DFT results

| crystal | symmetry | system | method | result |
|---|---|---|---|---|
| NaCaMn2(HPO4)2(PO4) | C2/c | at 300 K | r²SCAN+U | phonon frequency below which 50% of the heat is carried 61 cm-1; phonon frequency below which 90% of the heat is carried 181 cm-1 |
| ZrPO4 | Cm | T = 600 K | r²SCAN | phonon frequency below which 50% of the heat is carried 69 cm-1; phonon frequency below which 90% of the heat is carried 229 cm-1 |
| Eu2BN2Br | R-3m | T = 300 K | r²SCAN | phonon frequency below which 50% of the heat is carried 58 cm-1; phonon frequency below which 90% of the heat is carried 91 cm-1 |
| InScF6 | R-3 | T = 300 K | r²SCAN | phonon frequency below which 50% of the heat is carried 60 cm-1; phonon frequency below which 90% of the heat is carried 234 cm-1 |
| Zn3Hf3N | Fd-3m | T = 600 K | r²SCAN | phonon frequency below which 50% of the heat is carried 49 cm-1; phonon frequency below which 90% of the heat is carried 139 cm-1 |
| MgCo3MnO8 | C2 | at 300 K | r²SCAN+U | phonon frequency below which 50% of the heat is carried 116 cm-1; phonon frequency below which 90% of the heat is carried 315 cm-1 |
| Cr3CoMg2S8 | R-3m | T = 600 K | r²SCAN | phonon frequency below which 50% of the heat is carried 65 cm-1; phonon frequency below which 90% of the heat is carried 170 cm-1 |
| ordered Cd0.5Zn0.5SnSb2 | I-4 | T = 300 K | r²SCAN+rVV10 | phonon frequency below which 50% of the heat is carried 26 cm-1; phonon frequency below which 90% of the heat is carried 67 cm-1 |
| LiGeBO4 | I-4 | T = 300 K | r²SCAN | phonon frequency below which 50% of the heat is carried 86 cm-1; phonon frequency below which 90% of the heat is carried 168 cm-1 |
| SrLaFeSnO6 | Pc | at 600 K | r²SCAN+U | phonon frequency below which 50% of the heat is carried 53 cm-1; phonon frequency below which 90% of the heat is carried 225 cm-1 |
| AlFeBi2O6 | R3 | T = 300 K | r²SCAN+U | phonon frequency below which 50% of the heat is carried 43 cm-1; phonon frequency below which 90% of the heat is carried 178 cm-1 |
| ordered Hf0.5Ti0.5SiO4 | I-4m2 | T = 600 K | r²SCAN | phonon frequency below which 50% of the heat is carried 102 cm-1; phonon frequency below which 90% of the heat is carried 365 cm-1 |
| CrMoSiO6 | P42nm | at 300 K | r²SCAN+U | phonon frequency below which 50% of the heat is carried 102 cm-1; phonon frequency below which 90% of the heat is carried 226 cm-1 |
| Ti2MnZnO6 | R3 | T = 600 K | r²SCAN+U | phonon frequency below which 50% of the heat is carried 70 cm-1; phonon frequency below which 90% of the heat is carried 275 cm-1 |
| pyrochlore Ru2Tm2O7 | - | T = 600 K | r²SCAN | phonon frequency below which 50% of the heat is carried 51 cm-1; phonon frequency below which 90% of the heat is carried 229 cm-1 |
| Mg2Al2Se5 | P-3m1 | at 600 K | r²SCAN+rVV10 | phonon frequency below which 50% of the heat is carried 63 cm-1; phonon frequency below which 90% of the heat is carried 119 cm-1 |
| V2AgO6 | P-1 | T = 300 K | r²SCAN | phonon frequency below which 50% of the heat is carried 83 cm-1; phonon frequency below which 90% of the heat is carried 345 cm-1 |
| Y2BaSi2O7F2 | P-1 | T = 300 K | r²SCAN | phonon frequency below which 50% of the heat is carried 53 cm-1; phonon frequency below which 90% of the heat is carried 182 cm-1 |
| Cd2MgTe3 | Cc | T = 300 K | r²SCAN+rVV10 | phonon frequency below which 50% of the heat is carried 21 cm-1; phonon frequency below which 90% of the heat is carried 51 cm-1 |
| SrZnNiP2O8 | P-1 | T = 300 K | r²SCAN+U | phonon frequency below which 50% of the heat is carried 52 cm-1; phonon frequency below which 90% of the heat is carried 137 cm-1 |
| stannite ZnCu2SiS4 | - | T = 300 K | r²SCAN | phonon frequency below which 50% of the heat is carried 39 cm-1; phonon frequency below which 90% of the heat is carried 69 cm-1 |
| AlGaInSb3 | Imm2 | T = 300 K | r²SCAN+rVV10 | phonon frequency below which 50% of the heat is carried 34 cm-1; phonon frequency below which 90% of the heat is carried 80 cm-1 |
| ordered Ba0.5Sr0.5Ga2O4 | Imm2 | T = 300 K | r²SCAN | phonon frequency below which 50% of the heat is carried 44 cm-1; phonon frequency below which 90% of the heat is carried 220 cm-1 |
| Sr3Te2S | I4/mmm | T = 300 K | r²SCAN+rVV10 | phonon frequency below which 50% of the heat is carried 44 cm-1; phonon frequency below which 90% of the heat is carried 102 cm-1 |
| ZrPN3 | C2/c | T = 600 K | r²SCAN | phonon frequency below which 50% of the heat is carried 81 cm-1; phonon frequency below which 90% of the heat is carried 478 cm-1 |
| hexagonal InGdO3 | - | T = 300 K | r²SCAN | phonon frequency below which 50% of the heat is carried 49 cm-1; phonon frequency below which 90% of the heat is carried 117 cm-1 |
| TeSe5 | C2 | T = 600 K | r²SCAN+rVV10 | phonon frequency below which 50% of the heat is carried 33 cm-1; phonon frequency below which 90% of the heat is carried 86 cm-1 |
| liberite (BeLi2SiO4) | - | T = 600 K | r²SCAN | phonon frequency below which 50% of the heat is carried 119 cm-1; phonon frequency below which 90% of the heat is carried 256 cm-1 |
| TaBa2N3 | C2/c | T = 600 K | r²SCAN | phonon frequency below which 50% of the heat is carried 43 cm-1; phonon frequency below which 90% of the heat is carried 694 cm-1 |
| In3O3N | R-3m | T = 300 K | r²SCAN | phonon frequency below which 50% of the heat is carried 54 cm-1; phonon frequency below which 90% of the heat is carried 121 cm-1 |
| CsMnC3N3 | Fm-3m | T = 600 K | r²SCAN | phonon frequency below which 50% of the heat is carried 117 cm-1 |
| Cr2Ga4O9 | P-3c1 | T = 600 K | r²SCAN+U | phonon frequency below which 50% of the heat is carried 87 cm-1; phonon frequency below which 90% of the heat is carried 185 cm-1 |